Calculated properties

compound & symmetry & system & method & remark & result \\
\hline
monoclinic PbAc$_2$CoO$_6$ & P2$_1$/c & - & r²SCAN+U & - & sizes of spin moments (with spin-orbit coupling, Co) 2.59 μB \\
monoclinic Cd$_5$(BO$_3$)$_3$F & Cm & - & r²SCAN & - & elastic constant (C11) 177 GPa; elastic constant (C12) 80.1 GPa; elastic constant (C13) 103 GPa; elastic constant (C22) 148 GPa; elastic constant (C23) 84.9 GPa; elastic constant (C33) 162 GPa \\
tetragonal BiGa$_2$S$_4$ & P4/nnc & oxygen replacing sulfur, at the allowed chemical potentials that minimize its formation energy & r²SCAN with HSE06 band edges & further charges may be stable & formation energy with Fermi level at valence band top (charge +2) -0.07 eV; formation energy with Fermi level at valence band top (charge 0) 0.69 eV \\
monoclinic KHClI & Pm & - & DFT-LDA & - & lowest optical phonon at the zone centre (negative if imaginary) 60.23 cm⁻¹ \\